DFT results

orthorhombic PbCrO(BO<sub>3</sub>) (space group Pnma)
functional: derived from the RPA on the spins' coupling (on r2SCAN+U's orbitals)
remark: too small to rank the orders
energy gain of the best antiparallel spin arrangement over parallel alignment in the random phase approximation: 2 meV per magnetic atom

MnP4O11 (space group P21/c)
functional: derived from the RPA on the spins' coupling (on r2SCAN+U's orbitals)
remark: too small to rank the orders
energy gain of the best antiparallel spin arrangement over parallel alignment in the random phase approximation: 0.3 meV per magnetic atom

BaFe2O3(OH)2·7H2O (space group P-1)
functional: derived from the RPA on the spins' coupling (on r2SCAN+U's orbitals)
energy gain of the best antiparallel spin arrangement over parallel alignment in the random phase approximation: 251 meV per magnetic atom